| crystal | space group | theory | result |
|---|---|---|---|
| Co₃NiSn₆Y | Cm, no. 8 | DFT (PBEsol) | conventional cell volume 407.6 Å³; number of atoms in the cell 22 |
| Na₂S₃Si | Cc, no. 9 | r2SCAN+rVV10 | conventional cell volume 523.9 Å³; number of formula units Z 4 |
| GeSiTi₆ | P6̄m2, no. 187 | HSE06 hybrid DFT | conventional cell volume 124.3 Å³; number of formula units Z 1 |
| Al₂BInP₄ | Cm, no. 8 | MACE-MPA-0 (machine-learned potential) | conventional cell volume (16 atoms) 316.7 Å³; volume per atom 19.79 Å³ |
| AlAsBiIn | P3m1, no. 156 | MACE-MPA-0 (machine-learned potential) | conventional cell volume 123.3 Å³; number of formula units Z 1 |
| CuPt-ordered GaP₀.₅As₀.₅ | - | PBE+D3(BJ) | conventional cell volume (hexagonal axes, 12 atoms) 260.3 Å³ |
| ordered SnS₀.₂₅Se₀.₅Te₀.₂₅ | Cm, no. 8 | PET-OMat-S (machine-learned potential) | conventional cell volume 458.2 Å³; number of atoms in the cell 16 |
| Li₃Zn | P6̄m2, no. 187 | optB88-vdW | conventional cell volume (4 atoms) 66.51 Å³; volume per atom 16.63 Å³ |